Computed values

r²SCAN predicts that rhombohedral Pd6Bi in R-3m, No. 166 has an average QTAIM atomic volume of Pd of 15.9 Å^3 and an average QTAIM atomic volume of Bi of 18.0 Å^3.
r²SCAN predicts that cubic CuAgAuAl in F-43m, No. 216 has an average QTAIM atomic volume of Cu of 11.8 Å^3, an average QTAIM atomic volume of Ag of 17.9 Å^3, an average QTAIM atomic volume of Au of 23.0 Å^3 and an average QTAIM atomic volume of Al of 7.5 Å^3.
r²SCAN gives CaPd5Ge2 in Immm an average QTAIM atomic volume of Ca of 14.1 Å^3, an average QTAIM atomic volume of Pd of 18.8 Å^3 and an average QTAIM atomic volume of Ge of 15.3 Å^3.
r²SCAN predicts that Ta4BC2 in Cmcm has an average QTAIM atomic volume of Ta of 12.9 Å^3, an average QTAIM atomic volume of B of 13.1 Å^3 and an average QTAIM atomic volume of C of 11.1 Å^3.
r²SCAN predicts that LaBiO3 in C2/c has an average QTAIM atomic volume of La of 20.0 Å^3, an average QTAIM atomic volume of Bi of 25.2 Å^3 and an average QTAIM atomic volume of O of 17.0 Å^3.
r²SCAN gives monoclinic Na3Cd2SbO6 in C2/m, No. 12 an average QTAIM atomic volume of Na of 8.2 Å^3, an average QTAIM atomic volume of Cd of 14.6 Å^3, an average QTAIM atomic volume of Sb of 9.2 Å^3 and an average QTAIM atomic volume of O of 14.6 Å^3.
r²SCAN gives monoclinic MgAg6Al3 in P21/m, No. 11 an average QTAIM atomic volume of Mg of 6.3 Å^3, an average QTAIM atomic volume of Ag of 21.2 Å^3 and an average QTAIM atomic volume of Al of 11.1 Å^3.
r²SCAN gives orthorhombic MgPtGe in Pnma, No. 62 an average QTAIM atomic volume of Mg of 6.0 Å^3, an average QTAIM atomic volume of Pt of 27.8 Å^3 and an average QTAIM atomic volume of Ge of 17.3 Å^3.
r²SCAN predicts that hexagonal Ti2Co12P7 in P-6, No. 174 has an average QTAIM atomic volume of Ti of 9.8 Å^3, an average QTAIM atomic volume of Co of 10.0 Å^3 and an average QTAIM atomic volume of P of 13.3 Å^3.
r²SCAN predicts that Ca3PtIn3Ge2 in P-62m has an average QTAIM atomic volume of Ca of 14.2 Å^3, an average QTAIM atomic volume of Pt of 28.9 Å^3, an average QTAIM atomic volume of In of 23.7 Å^3 and an average QTAIM atomic volume of Ge of 31.6 Å^3.
r²SCAN+rVV10 predicts that PdClF3 in P1 has an average QTAIM atomic volume of Pd of 12.5 Å^3, an average QTAIM atomic volume of Cl of 28.4 Å^3 and an average QTAIM atomic volume of F of 14.0 Å^3.
r²SCAN predicts that SrCu2F8 in I-4 has an average QTAIM atomic volume of Sr of 16.3 Å^3, an average QTAIM atomic volume of Cu of 9.4 Å^3 and an average QTAIM atomic volume of F of 13.5 Å^3.
r²SCAN predicts that orthorhombic Y5In6 in Immm, No. 71 has an average QTAIM atomic volume of Y of 18.5 Å^3 and an average QTAIM atomic volume of In of 35.0 Å^3.
r²SCAN predicts that Pu2Pt2In in P4/mbm has an average QTAIM atomic volume of Pu of 20.5 Å^3, an average QTAIM atomic volume of Pt of 24.4 Å^3 and an average QTAIM atomic volume of In of 24.1 Å^3.
r²SCAN gives monoclinic Ba4SrAu in P21/m, No. 11 an average QTAIM atomic volume of Ba of 48.6 Å^3, an average QTAIM atomic volume of Sr of 78.8 Å^3 and an average QTAIM atomic volume of Au of 51.7 Å^3.
r²SCAN+rVV10 predicts that monoclinic gallium sesquiselenide (Ga2Se3) in P21/c, No. 14 has an average QTAIM atomic volume of Ga of 14.3 Å^3 and an average QTAIM atomic volume of Se of 34.0 Å^3.
r²SCAN+rVV10 gives trigonal TlYMgCl6 in P-31c, No. 163 an average QTAIM atomic volume of Tl of 32.7 Å^3, an average QTAIM atomic volume of Y of 13.9 Å^3, an average QTAIM atomic volume of Mg of 5.5 Å^3 and an average QTAIM atomic volume of Cl of 34.0 Å^3.
r²SCAN predicts that CaPdPtGa5 in Imm2 has an average QTAIM atomic volume of Ca of 14.5 Å^3, an average QTAIM atomic volume of Pd of 21.9 Å^3, an average QTAIM atomic volume of Pt of 24.8 Å^3 and an average QTAIM atomic volume of Ga of 16.7 Å^3.
r²SCAN gives monoclinic Y2MgZr3N6 in C2/m, No. 12 an average QTAIM atomic volume of Y of 12.6 Å^3, an average QTAIM atomic volume of Mg of 5.2 Å^3, an average QTAIM atomic volume of Zr of 11.3 Å^3 and an average QTAIM atomic volume of N of 14.7 Å^3.
r²SCAN predicts that tetragonal NiAuGa4 in P4/mmm, No. 123 has an average QTAIM atomic volume of Ni of 14.4 Å^3, an average QTAIM atomic volume of Au of 24.6 Å^3 and an average QTAIM atomic volume of Ga of 15.3 Å^3.
r²SCAN+rVV10 gives C12H22ClNO4 in P21 an average QTAIM atomic volume of C of 7.4 Å^3, an average QTAIM atomic volume of H of 5.9 Å^3, an average QTAIM atomic volume of O of 15.3 Å^3, an average QTAIM atomic volume of N of 10.3 Å^3 and an average QTAIM atomic volume of Cl of 33.8 Å^3.
r²SCAN+rVV10 gives orthorhombic CsTbZnSe3 in Cmcm, No. 63 an average QTAIM atomic volume of Cs of 37.4 Å^3, an average QTAIM atomic volume of Tb of 16.6 Å^3, an average QTAIM atomic volume of Zn of 14.3 Å^3 and an average QTAIM atomic volume of Se of 36.6 Å^3.
r²SCAN gives Ca2MgIr4Ga3 in P-4m2 an average QTAIM atomic volume of Ca of 13.4 Å^3, an average QTAIM atomic volume of Mg of 5.7 Å^3, an average QTAIM atomic volume of Ir of 26.9 Å^3 and an average QTAIM atomic volume of Ga of 14.5 Å^3.
r²SCAN+U gives tetragonal Ra2CuGe2O7 in P-421m, No. 113 an average QTAIM atomic volume of Ra of 29.0 Å^3, an average QTAIM atomic volume of Cu of 12.5 Å^3, an average QTAIM atomic volume of Ge of 8.4 Å^3 and an average QTAIM atomic volume of O of 16.6 Å^3.
r²SCAN gives tetragonal BaNd2MnS5 in I4/mcm, No. 140 an average QTAIM atomic volume of Ba of 26.5 Å^3, an average QTAIM atomic volume of Nd of 18.5 Å^3, an average QTAIM atomic volume of Mn of 12.8 Å^3 and an average QTAIM atomic volume of S of 27.8 Å^3.
r²SCAN gives CaCoSn3 in I4mm an average QTAIM atomic volume of Ca of 15.4 Å^3, an average QTAIM atomic volume of Co of 17.3 Å^3 and an average QTAIM atomic volume of Sn of 28.1 Å^3.
r²SCAN gives hexagonal Nb4C3P in P63/mmc, No. 194 an average QTAIM atomic volume of Nb of 11.5 Å^3, an average QTAIM atomic volume of C of 11.8 Å^3 and an average QTAIM atomic volume of P of 18.0 Å^3.
r²SCAN predicts that tetragonal La2Pd4AuGa3 in P-4m2, No. 115 has an average QTAIM atomic volume of La of 21.9 Å^3, an average QTAIM atomic volume of Pd of 21.1 Å^3, an average QTAIM atomic volume of Au of 22.7 Å^3 and an average QTAIM atomic volume of Ga of 16.0 Å^3.
r²SCAN+U+rVV10 predicts that monoclinic NaMnI4 in C2/m, No. 12 has an average QTAIM atomic volume of Na of 9.6 Å^3, an average QTAIM atomic volume of Mn of 13.2 Å^3 and an average QTAIM atomic volume of I of 46.5 Å^3.
r²SCAN predicts that hexagonal Zr6MnAl2 in P-62m, No. 189 has an average QTAIM atomic volume of Zr of 18.8 Å^3, an average QTAIM atomic volume of Mn of 22.6 Å^3 and an average QTAIM atomic volume of Al of 25.3 Å^3.
r²SCAN predicts that rhombohedral Zr2Zn16In in R3m, No. 160 has an average QTAIM atomic volume of Zr of 16.8 Å^3, an average QTAIM atomic volume of Zn of 14.7 Å^3 and an average QTAIM atomic volume of In of 20.3 Å^3.
r²SCAN gives trigonal Y2CuIn3 in P3m1, No. 156 an average QTAIM atomic volume of Y of 17.5 Å^3, an average QTAIM atomic volume of Cu of 21.0 Å^3 and an average QTAIM atomic volume of In of 28.8 Å^3.